Calculated properties

With VASP (PBE), we obtain for (2/3 ML F + 1/3 ML Sb)/Ge(111) under an applied strain of +0.7% (remark: counted from the hydrogen-terminated face) a surface stress change of -0.420 N/m.

Calculations on Ge(111) with mixed F/I/OLi termination (1/3 ML each) under −2% strain with GGA-PBEsol (remark: counted from the hydrogen-terminated face) yield a surface stress change of -0.440 N/m.